Simulation summary

DFT-r2SCAN gives Ca₁₀Si₃O₁₂(SO₄)₃F₂ in P6̄, no. 174 a volume of the unit cell of 530.0 Å³, a number of formula units Z of 1 and a volume per atom of 12.62 Å³.
SevenNet-l3i5 (machine-learned potential) predicts that Y₄InGaO (yttrium indium gallium oxide) in Pm, no. 6 has a unit cell volume of 364.4 Å³ and a number of formula units Z of 2.